{"compound": "monoclinic C₁₉H₁₆BrNO", "space_group": "P2₁", "method": "r2SCAN+rVV10", "electric field gradient Vzz at O [×10²¹ V/m²]": -17.6, "O quadrupolar asymmetry parameter ηQ": 0.20, "unsigned quadrupole coupling constant (QCC) of O [MHz]": 10.9, "frequency of the uppermost O NQR line [MHz]": 3.24, "electric field gradient Vzz at N [×10²¹ V/m²]": -5.14, "N quadrupolar asymmetry parameter ηQ": 0.17}